With rVV10, we obtain for a 2D form of CoTe (space group P4/nmm) (1 monolayer) an energy of cleavage of 0.63 J/m^2.